formula, space group, case, functional, E_vac − E_VBM [eV]
(010) SrZnSe2 surface, Pmn2_1, -, r²SCAN+rVV10, 3.5
(010) Ca2P2Se6 surface, P2_1/c, "Se termination above Se and CaP, from the bulk band edges", DFT (r2SCAN), 6.2
(001) K2ZrGe2O7 surface, C2/c, -, r²SCAN+rVV10, 5.1
(101) AgCuIn2Se4 surface, I-4, "Se termination above In, Se and In, from the bulk band edges", hybrid DFT (HSE06), 5.8
(001) La2Zn2O5 surface, Pnma, "2 O termination above O, from the bulk band edges", hybrid DFT (HSE06), 5.1
alpha-PbO, P4/nmm, "(001) surface, ending in Pb over 2 O, from the bulk band edges", hybrid DFT (HSE06), 4.5
FeGa2Se4, P-42m, "(001) surface, ending in half a plane of Fe over 2 Se, from the bulk band edges", DFT (r2SCAN), 5.7
(10-110) TeSe2 surface, R-3m, "Se termination above Se, Te and Se, from the bulk band edges", r²SCAN+rVV10, 5.5
AcGaF6, R-3m, "(11-20) surface, 10.7 Å film", HISS, 11.6
(101) ordered Sn0.5Ge0.5Se2 surface, P-42c, thickness t = 10.1 Å, hybrid DFT (HSE06), 6.1
(010) FeSbS surface, P2_1/c, non-spin-polarized, DFT (r2SCAN), 4.8
(11-20) La4MnOS6 surface, P6_3mc, "S termination above LaS and La2MnOS2, from the bulk band edges", hybrid DFT (HSE06), 6.6
Y2BiGaS6, P21/m, "(100) surface, ending in Bi over half a plane of S and S, from the bulk band edges", r²SCAN+rVV10, 4.3
Bi2RuO6, C2/m, "(001) surface, ending in Bi over O, from the bulk band edges", hybrid DFT (HSE06), 5.6
(010) AgAuP3 surface, C2/m, "a half layer of Ag termination above 2 P, from the bulk band edges", DFT (r2SCAN), 3.5
(001) stannite CuZn2InS4 surface, -, "a half layer of Zn termination above 2 S, from the bulk band edges", DFT (r2SCAN), 5.0
(10-14) GeAs4Se7 surface, P-3m1, "Se termination above Se and GeAs4Se3, from the bulk band edges", r²SCAN+rVV10, 4.9
(100) BaMgBiH surface, P4/nmm, thickness t = 9.4 Å, HISS, 3.7
(010) Ca2Ta2O7 surface, Cmc2_1, "CaO termination above O, from the bulk band edges", DFT (r2SCAN), 6.8
Na2OsO4, P-62m, "(21-30) surface, ending in O over NaO (out of NaO2), O, Na, Os (out of NaOs) and O, from the bulk band edges", DFT (r2SCAN), 4.3
(11-1) Al2Si2O7 surface, C2/c, "2 O termination above AlO, from the bulk band edges", hybrid DFT (HSE06), 9.2
(11-1) ZnNiP4O12 surface, C2/c, "a half layer of O termination above Zn (out of ZnO), O, PO, O, O, O, PO, P (out of PO) and O, from the bulk band edges", r²SCAN+U, 9.4
(001) CsBa2Cr2F11 surface, I4/mmm, "a half layer of CsF termination above Cr, from the bulk band edges", hybrid DFT (HSE06), 7.2
(010) brannerite-type CuV2O6 surface, C2/m, "a half layer of CuV2O6 termination above CuV2O6, from the bulk band edges", DFT (r2SCAN), 7.3
(-111) PtB2S4O16 surface, P-1, "O (out of BO) termination above O, B (out of BO) and 4 O, from the bulk band edges", r²SCAN+rVV10, 7.5
(130) Sr5As2Te2 surface, Cmcm, -, r²SCAN+rVV10, 3.9
(001) perovskite YGaO3 surface, -, "O termination above 2 O and Y, from the bulk band edges", DFT (r2SCAN), 6.2
(011) CuMn(PO4)2 surface, P2_1/m, "O termination above Cu and O, from the bulk band edges", DFT (r2SCAN), 8.2
La2MgAl2O7, P-421m, (201) surface, DFT (r2SCAN), 5.7
(110) olivine FePO4 surface, Pnma, "O termination above O, P, a half layer of O, Fe, a half layer of O, O, O and P, from the bulk band edges", r²SCAN+U, 10.3
(001) KTlGa2Te3 surface, C2/m, -, r²SCAN+rVV10, 3.5
(110) ordered Mg0.5Zn0.5S surface, Pna2_1, "MgS termination above ZnS, from the bulk band edges", DFT (r2SCAN), 6.5